{"formula": "Na2GaH5", "sg": "P4/mmm, tetragonal", "xc": "PET-OMAD-S (machine-learned potential)", "remark": "doubtful: the cell is unstable against strain in DFT", "single-crystal elastic constant C11 [GPa]": 42.07, "single-crystal elastic constant C12 [GPa]": 1.17, "single-crystal elastic constant C13 [GPa]": 12.81, "single-crystal elastic constant C33 [GPa]": 78.02, "single-crystal elastic constant C44 [GPa]": 2.94}
{"formula": "NaNbO2", "sg": "P63/mmc, hexagonal", "case": "at a temperature of 300 K", "xc": "r2SCAN", "lattice contribution to the thermal conductivity [W/m·K]": 31, "monoisotopic lattice thermal conductivity [W/m·K]": 31, "lattice contribution to the thermal conductivity with 100 nm grains [W/m·K]": 19, "thermal diffusivity α (lattice only) [mm²/s]": 10, "constant-volume heat capacity [MJ/(m³ K)]": 2.92, "specific-heat-weighted anharmonic phonon linewidth in percent of frequency": 0.89}
{"formula": "VCr3Al2", "sg": "P4mm, tetragonal", "xc": "r2SCAN", "V 3d partial density of states at the Fermi level per eV per V atom": 0.99, "Cr 3d partial density of states at the Fermi level per eV per Cr atom": 0.45, "Al 3p partial density of states at the Fermi level per eV per Al atom": 0.12}
{"formula": "Mg3MoN4", "sg": "Pmn21, orthorhombic", "case": "Mo antisite on the Mg site (MoMg), at (0.25, 0.33, 0.5) on the 4b Wyckoff position", "xc": "r2SCAN with HSE06 band edges", "(0/+) defect level above the top of the valence band [eV]": 2.98, "(0/+) defect level below the bottom of the conduction band [eV]": 1.27, "(−/0) defect level above the top of the valence band [eV]": 3.82, "(−/0) defect level below the bottom of the conduction band [eV]": 0.44}
{"formula": "Y2NiIrZn", "sg": "Imm2, orthorhombic", "xc": "r2SCAN", "mean Bader basin volume V_Bader of Y [Å^3]": 15.7, "mean Bader basin volume V_Bader of Ni [Å^3]": 19.0, "mean Bader basin volume V_Bader of Ir [Å^3]": 27.8, "mean Bader basin volume V_Bader of Zn [Å^3]": 17.7}
{"formula": "YbPdAl2", "sg": "Cmcm, orthorhombic", "xc": "r2SCAN", "color coordinate L*": 78, "a*": 1, "color parameter b*": 3, "chroma (C*_ab)": 3}
{"formula": "Y2CBi", "sg": "R-3m, rhombohedral", "xc": "r2SCAN", "shortest Y–C bond length [Å]": 2.51, "shortest Y–Bi bond length [Å]": 3.32}
{"formula": "K2P2S6", "sg": "Immm, orthorhombic", "case": "conduction electrons", "xc": "HSE06 + SOC", "Seebeck coefficient S at T = 900 K and doping concentration 1e+18 cm⁻³ [μV K⁻¹]": -686, "Seebeck coefficient S at T = 900 K and doping concentration 1e+19 cm⁻³ [μV K⁻¹]": -488, "Seebeck coefficient S at T = 900 K and doping concentration 1e+20 cm⁻³ [μV K⁻¹]": -291, "Seebeck coefficient S at T = 900 K and doping concentration 1e+21 cm⁻³ [μV K⁻¹]": -104}
{"formula": "LaIr5Si2", "sg": "Immm, orthorhombic", "xc": "r2SCAN", "formation energy [eV per atom]": -0.73}
{"formula": "Mg2In2Bi", "sg": "P4/mbm, tetragonal", "xc": "r2SCAN+rVV10", "plasma energy ħω_p [eV]": 6.34, "root-mean-square Fermi velocity [×10⁵ m/s]": 10.0, "interconnect figure of merit ρλ [×10⁻¹⁶ Ω m²]": 13.1, "ω_p,min [eV]": 5.72, "ω_p,max [eV]": 7.42, "ρλ product along the best axis [×10⁻¹⁶ Ω m²]": 10.3}
{"formula": "Ca4P2O(001) [I4/mmm] covered by SrMg2Sb2(10-11) [P-3m1]", "xc": "r2SCAN+rVV10", "work of separation W_sep [J m⁻²]": 1.07, "smallest cross-interface atomic separation [Å]": 2.56, "interface dipole [eV]": 0.659}
{"formula": "RbTeS2", "sg": "P1, triclinic", "xc": "HSE06", "remark": "doubtful", "reciprocal of the direction-averaged inverse hole effective mass [m_e]": 1.204}